First-principles data

We ran a learned potential on a-Ge0.21Sb0.14Te0.169Se0.481 and found that its density is 4.708 g/cm³ and its number density is 30.867 atoms/nm³.
When ThBiSb (I4/mmm) is calculated with DFT (PBEsol), the density is 10.41 g/cm³, the energy above competing phases is 28 meV/atom and the states at Fermi level is 0.33 per eV per atom.
We ran r2SCAN meta-GGA on amorphous Zr65N35 (remark: a learned potential made the glass) and found that its density is 6.418 g/cm³, its mean coordination is 10.245, its mean bond length is 2.850 Å and its formation energy is -1.109 eV/atom.
We ran r²SCAN+rVV10 on CaYBiSe4 (P2/m) and found that its density is 5.47 g/cm³, its energy above competing phases is 26 meV/atom and its cohesive energy is 4.43 eV/atom.
When monoclinic Cs2RbGaO3 (C2/m) is calculated with r2SCAN meta-GGA, the density is 4.97 g/cm³.
When orthorhombic HgGeS (Pmmn) is calculated with r²SCAN+rVV10, the density is 7.11 g/cm³, the energy above competing phases is 83 meV/atom, the cohesive energy is 2.74 eV/atom and the states at Fermi level is 0.05 per eV per atom.
We ran r2SCAN meta-GGA on KNa2GdBr6 (P21) and found that its density is 3.78 g/cm³, its energy above competing phases is 13 meV/atom and its cohesive energy is 3.48 eV/atom.
When LaYAu2 (Amm2) is calculated with r2SCAN meta-GGA, the density is 10.03 g/cm³, the energy above competing phases is 20 meV/atom, the cohesive energy is 4.63 eV/atom and the states at Fermi level is 0.63 per eV per atom.
We ran r2SCAN meta-GGA on fcc calcium and found that its density is 1.54 g/cm³ and its states at Fermi level is 1.245 per eV per atom. Experiment gives Ca (Fm-3m) a density of 1.55 g/cm³ (fc cubic, 293 K).
We ran r²SCAN+D3(BJ) on rhombohedral ScAsSeTe2 (R-3m) and found that its density is 5.617 g/cm³, its mean distance to the nearest neighbour is 2.812 Å, its lattice constant a is 3.965 Å, its lattice constant c is 59.16 Å and its mean distance from the As site to its 6 nearest neighbours is 2.813 Å.
We ran r²SCAN+rVV10 on a-Si0.61Ti0.3Nb0.09O2.045 (remark: a learned potential made the glass) and found that its density is 2.720 g/cm³, its Young's modulus is 61.003 GPa, its mean coordination of the cations is 4.268, its mean bond length is 1.719 Å and its formation energy is -3.023 eV/atom.
When tetragonal TiCo4Al3 (I4/mmm) is calculated with DFT (PBEsol), the density is 6.526 g/cm³, the mean distance to the nearest neighbour is 2.460 Å, the lattice constant a is 4.029 Å, the lattice constant c is 11.43 Å and the mean distance from the Co site to its 12 nearest neighbours is 2.595 Å.
When tetragonal WRe4Al4 (I4/mmm) is calculated with r2SCAN meta-GGA, the density is 13.29 g/cm³, the energy above competing phases is 3 meV/atom, the cohesive energy is 6.16 eV/atom and the states at Fermi level is 0.26 per eV per atom.
When a-Zr0.7Ti0.3O2 is calculated with r²SCAN+rVV10 (remark: a learned potential made the glass), the density is 5.09 g/cm³.
We ran r2SCAN meta-GGA on monoclinic LiCaMgSiN3 (C2/m) and found that its density is 2.91 g/cm³, its energy above competing phases is 3 meV/atom and its cohesive energy is 4.69 eV/atom.
When trigonal Nb2NiSe6 (P-3m1) is calculated with r²SCAN+rVV10, the density is 6.32 g/cm³, the energy above competing phases is 19 meV/atom, the cohesive energy is 4.63 eV/atom and the states at Fermi level is 0.47 per eV per atom.
When orthorhombic TaNb2Pd6Al3 (Cmmm) is calculated with r2SCAN meta-GGA, the density is 9.966 g/cm³, the mean distance to the nearest neighbour is 2.657 Å, the lattice constant a is 4.083 Å, the lattice constant b is 12.26 Å, the lattice constant c is 7.231 Å and the mean distance from Nb to its 12 nearest neighbours is 2.879 Å.
When L21 Cu2MnSn is calculated with r2SCAN meta-GGA, the density is 8.38 g/cm³.
When trigonal MnOs2B2 (P-3m1) is calculated with r2SCAN meta-GGA, the density is 13.52 g/cm³, the energy above competing phases is 120 meV/atom, the cohesive energy is 6.54 eV/atom and the states at Fermi level is 0.29 per eV per atom.
We ran r2SCAN meta-GGA on Fe0.56Co0.2B0.16P0.08 metallic glass (remark: a learned potential made the glass) and found that its density is 7.40 g/cm³.
We ran r²SCAN+rVV10 on a-LaZrOxNy (La:Zr = 53:47, O:N = 75:25) (remark: a learned potential made the glass) and found that its density is 5.912 g/cm³, its Young's modulus is 98.085 GPa, its mean coordination of the cations is 6.110, its mean bond length is 2.338 Å and its formation energy is -3.140 eV/atom.
We ran r2SCAN meta-GGA on monoclinic Au2SiSe3 (P21/c) and found that its density is 7.00 g/cm³, its energy above competing phases is 105 meV/atom and its cohesive energy is 3.38 eV/atom.
We ran r2SCAN meta-GGA on rhombohedral zinc metasilicate (ZnSiO3) (R-3) and found that its density is 3.03 g/cm³, its energy above competing phases is 114 meV/atom and its cohesive energy is 5.31 eV/atom. In experiments on ZnSiO3 (amorphous), the density is 3.86 g/cm³ (glass).
When LaTiAs2 (P-3m1) is calculated with r²SCAN+rVV10, the density is 5.99 g/cm³, the cohesive energy is 5.02 eV/atom and the states at Fermi level is 0.271 per eV per atom.